Calculated properties

Formula; Space group; Functional; Result
HfTe5; Cmcm, no. 63; r2SCAN+D4; "E_exf 13.3 meV/Å²; non-dispersion part of the exfoliation energy 3.94 meV/Å²"
Nb7Se12; C2/m; r2SCAN+rVV10; "E_exf 25.9 meV/Å²; E_exfol/atom 43 meV per atom; E_exf (lower-energy stacking) 27.7 meV/Å²; monolayer density of states at the Fermi level 0.50 per eV per atom; monolayer work function 5.77 eV"
GeAsP; C2, no. 5; r2SCAN+rVV10; "E_exf 16.9 meV/Å²; E_exfol/atom 72 meV per atom; E_exf (lower-energy stacking) 24.0 meV/Å²; monolayer E_vac − E_VBM 5.76 eV"
W26S53; P1; r2SCAN+D4; "E_exf 15.4 meV/Å²; vacuum level difference across the freestanding monolayer 0.15 eV"